First-principles data

Calculations on SmPd2Al3 (space group P6/mmm) with revPBE+D3 yield a longitudinal sound velocity of 5.55 km s⁻¹, a vT of 3.16 km s⁻¹ and a T_Debye of 405 K.